Y2O2S (space group P6_3/mmc) | r²SCAN | energy of formation -3.50 eV/atom
Y3Zr (space group Pmm2) | PBEsol | energy of formation 0.08 eV/atom
BaCuSb (space group I41md) | r2SCAN+rVV10 | energy of formation -0.80 eV/atom
Heusler LiPd2Ge | AM05 | energy of formation -0.62 eV/atom